Computed values

DFT-HSE06 predicts that a two-dimensional (2D) nanosheet of Ge2S3Te (in-plane strain: +1.6%, biaxial) has a calculated band gap Eg of 0.00 eV. rMS-RPBEl gives Pt4AuNi5 [P4/mmm] (no spin) a calculated band gap Eg of 0.00 eV. DFT-HSE06 predicts that CsRb3Au6S5 [P31m] has a calculated band gap Eg of 3.00 eV. DFT-HSE06 predicts that Sc6P2SeS3 [C2/m] has a calculated band gap Eg of 0.00 eV. DFT-HSE06 predicts that NdHoCl3 [C2/m] (remark: 4f levels left out) has a calculated band gap Eg of 1.13 eV. EV93 predicts that Y5ScRh3Pd3 [Imm2] has a calculated band gap Eg of 0.00 eV. DFT-PBEsol predicts that Mg2AgSb [Fm-3m] has a calculated band gap Eg of 0.00 eV. rev-vdW-DF2 predicts that Ge3Bi2Te6 [R3m] (uniaxially strained by +1.5% along [11-20]) has a calculated band gap Eg of 0.00 eV. Experiment gives unstrained Ge3Bi2Te6 (R-3m) a band gap of 0.24 eV (0 K). r2SCAN+rVV10 predicts that GeSc2S2Te2 [Imm2] (uniaxially strained by +0.75% along [010]) has a calculated band gap Eg of 0.00 eV. DFT-HSE06 gives Gd2SeCl4 [C2/c] a calculated band gap Eg of 4.00 eV. GW (G₀W₀@HSE06) predicts that Hg3CdS4 [P-43m] has a calculated band gap Eg of 0.70 eV. DFT-r2SCAN gives Th2Au [I4/mcm] a calculated band gap Eg of 0.00 eV. In experiments on it, the band gap is 0 eV (a metal, no gap). DFT-HSE06 predicts that GeSi4C [Imm2] (remark: doubtful) has a calculated band gap Eg of 0.27 eV. HSE06+D3 predicts that SrZnAsI [R-3m] has a calculated band gap Eg of 1.27 eV. DFT-HSE06 predicts that Zn2GeAs4 [Pnma] has a calculated band gap Eg of 0.97 eV. HISS predicts that spinel ZnFe2O4 [Fd-3m] (on the r2SCAN+U structure) has a calculated band gap Eg of 3.83 eV. When ZnFe2O4 (Fd-3m) is measured, the band gap is 1.9 eV (spinel).